{"formula": "MgCo3O6", "sg": "C2", "xc": "r2SCAN+U", "unit cell volume [Å³]": 195.8, "number of formula units Z": 2}